First-principles data

Crystal, Symmetry, System, Theory, Remark, Result
CaScNpO6, P-31c, -, r2SCAN, -, energy above the ground-state hull 72 meV per atom; cohesive energy per atom 6.23 eV per atom; mass per unit volume 5.48 g cm⁻³; ΔE_f with SOC -3.215 eV per atom
C11H14O3S2, P21, -, HSE06, -, theoretical band gap 4.24 eV
"largely disordered Ir3Sr gate electrode on amorphous ZrO2, with 4.5 interfacial O atoms per nm²", -, -, r2SCAN, a learned potential made the glass, Φ_m of the separated electrode 3.220 eV
Mg3V2O8, Cmce, ruthenium incorporated on the vanadium sublattice (Ru_V), "the study of a defect (r²SCAN, along one configuration coordinate)", -, FWHM of the defect emission band at 300 K 0.66 eV; Huang-Rhys factor of the defect 10.9
CdBr3, C2, -, evGW0@r²SCAN, -, theoretical band gap 5.08 eV
Rb3NaFe12O20, F23, -, r²SCAN+U, -, E_f -1.63 eV per atom
NiNb2O6, P4_2/mnm, "(110) slab, terminated by 2 O, with O beneath", r²SCAN+U, -, magnetic moment within the atomic spheres of the uppermost Ni atoms 1.67 μ_B
SbRh3, Pm-3m, +1.2% biaxial strain in the (001) plane, PBEsol, -, "near-Fermi-level density of states (DOS, window half-width ≈ 0.2 eV) 0.617 states/eV per atom; average Fermi velocity 3.150 10⁵ m/s; total energy per atom referenced to zero strain 4.323 meV per atom; average in-plane stress (σ_xx + σ_yy)/2 (tensile > 0) 3.937 GPa"